Calculated properties

RbKDy2S4 (rubidium potassium dysprosium sulfide) (space group C2/m, No. 12) was studied in SevenNet-0 (machine-learned potential), where its conventional cell volume (16 atoms) equals 432.6 Å³ and its volume per atom equals 27.04 Å³.
Within PBE, GeWO5 (space group Pmma, No. 51) is found to have a conventional cell volume of 155.9 Å³ and a number of formula units Z of 2.
Within PBE, cryolite-type Na3YCl6 (space group P21/c) is found to have a conventional cell volume (Z = 2) of 525.6 Å³.
Pt4Cu3 (space group R3) was studied in HSE06, where its conventional cell volume (hexagonal axes, Z = 3) equals 292.4 Å³.
the Ta-Ru-Ir-Cu compound TaRuIrCu (space group Pmmm, No. 47) was studied in LDA, where its conventional cell volume (Z = 1) equals 54.67 Å³.
Pt3S2Se4 (space group C2/m, No. 12) was studied in PBE+D3(BJ), where its conventional cell volume equals 343.2 Å³ and its number of formula units Z equals 2.
Within PBE, YTaO4 (space group P21) is found to have a conventional cell volume (12 atoms) of 145.5 Å³.
Within r2SCAN+rVV10, YAsTe (space group Pnma) is found to have a conventional cell volume of 301.3 Å³ and a number of atoms in the cell of 12.
PdTe3 (palladium telluride) (space group R-3m, No. 166) was studied in vdW-DF3-opt2, where its conventional cell volume (hexagonal axes, 24 atoms) equals 626.4 Å³ and its volume per atom equals 26.10 Å³.
the Tb-Cu-In compound TbCu2In (space group Fm-3m, No. 225) was studied in r2SCAN, where its conventional cell volume (16 atoms) equals 286.6 Å³ and its volume per atom equals 17.91 Å³.
CaYCu2O4 (space group I4/mmm) was studied in r2SCAN, where its conventional cell volume (16 atoms) equals 187.2 Å³ and its volume per atom equals 11.70 Å³.
CrB-type NbB was studied in LDA, where its conventional cell volume (8 atoms) equals 88.42 Å³.
CsTl2NbSe4 (cesium thallium niobium selenide) (space group I-42m, No. 121) was studied in PBEsol, where its conventional cell volume equals 522.8 Å³, its number of formula units Z equals 2 and its volume per atom equals 32.68 Å³.
Within PET-OMAD-S (machine-learned potential), C15 V2Hf is found to have a conventional cell volume of 376.1 Å³ and a number of atoms in the cell of 24.
Within r2SCAN, Fe2YSiP (space group I4mm, No. 107) is found to have a conventional cell volume (10 atoms) of 141.3 Å³ and a volume per atom of 14.13 Å³.
cubic CdCsBr3 was studied in PBEsol, where its conventional cell volume (5 atoms) equals 164.3 Å³.
h-MnLuO3 (space group P6_3cm, No. 185) was studied in PBEsol, at 300 K with vibrations, on the crystal relaxed again in that, where its conventional cell volume equals 352.5 Å³ and its number of atoms in the cell equals 30.
Within r2SCAN, the Sr-Ca-Ir-Rh compound SrCa3Ir2Rh6 (space group R3m, No. 160) is found to have a conventional cell volume (hexagonal axes) of 650.4 Å³ and a number of atoms in the cell of 36.
HfSiO4 (space group F-43m, No. 216) was studied in PBEsol, where its conventional cell volume equals 551.4 Å³ and its number of atoms in the cell equals 24.
NiBSb2 (space group Cmmm, No. 65) was studied in r2SCAN+rVV10, where its conventional cell volume (16 atoms) equals 301.3 Å³ and its volume per atom equals 18.83 Å³.
K2Hg2SO3Cl4 (space group P2_1/m, No. 11) was studied in r2SCAN, where its conventional cell volume (Z = 2) equals 553.4 Å³.
BeCrCl4 (beryllium chromium chloride) (space group P4_2/mcm, No. 132) was studied in r2SCAN+rVV10, where its conventional cell volume (Z = 2) equals 302.5 Å³.
the Cu-Ag-Al compound Cu4AgAl5 (space group P4/mmm, No. 123) was studied in AM05, where its conventional cell volume (10 atoms) equals 136.5 Å³ and its volume per atom equals 13.65 Å³.
Within r2SCAN, the Pt-Ag-Cu compound Pt3Ag2Cu2 (space group I4mm, No. 107) is found to have a conventional cell volume of 206.5 Å³ and a number of atoms in the cell of 14.
Within r2SCAN+rVV10, KTl2Cl3 (potassium thallium chloride) (space group Immm, No. 71) is found to have a conventional cell volume of 378.7 Å³ and a number of formula units Z of 2.
ZnScInSe3 (space group P21/m) was studied in r2SCAN+rVV10, where its conventional cell volume (Z = 2) equals 300.8 Å³.
Within r2SCAN, VNbMoP3 (vanadium niobium molybdenum phosphide) (space group R3, No. 146) is found to have a conventional cell volume (hexagonal axes, Z = 3) of 263.1 Å³.
FeV3S4Cl4 (space group Cc) was studied in r2SCAN+rVV10, where its conventional cell volume (48 atoms) equals 949.4 Å³.
Mn3GaO6 (manganese gallium oxide) (space group Ia-3, No. 206) was studied in r2SCAN+U, where its conventional cell volume equals 830.4 Å³ and its number of atoms in the cell equals 80.
Within rVV10, InTl3H4S4 (space group P1, No. 1) is found to have a conventional cell volume of 284.6 Å³ and a number of formula units Z of 1.
CaFe2P2 (space group I4/mmm) was studied in r2SCAN+rVV10, where its conventional cell volume equals 156.7 Å³ and its number of formula units Z equals 2.
NaSrCu2P2 (sodium strontium copper phosphide) (space group P-3m1, No. 164) was studied in r2SCAN, where its conventional cell volume (6 atoms) equals 117.4 Å³.